r²SCAN gives a neutral La-on-Rh antisite defect in La$_{5}$Rh$_{2}$Ge (Fmmm, No. 69) (32-atom cell) an average nearest-neighbor outward relaxation at the defect site of 0.183 Å and a greatest distance moved by any host atom of 0.367 Å. r²SCAN predicts that a neutral Cu monovacancy in ZrNi$_{4}$Cu (F$\bar{4}$3m, No. 216) (24-atom cell) has an average nearest-neighbor outward relaxation at the defect site of 0.004 Å and a greatest distance moved by any host atom of 0.061 Å. r²SCAN predicts that a neutral K monovacancy in K$_{2}$PdF$_{4}$ (P4/mmm, No. 123) (28-atom cell) has an average nearest-neighbor outward relaxation at the defect site of 0.134 Å and a greatest distance moved by any host atom of 0.227 Å. r²SCAN predicts that a neutral Mo monovacancy (site 1 of 3) in Mo$_{4}$NiCuAl$_{10}$ (Pmmm, No. 47) (32-atom cell) has an average nearest-neighbor outward relaxation at the defect site of 0.014 Å and a greatest distance moved by any host atom of 0.187 Å.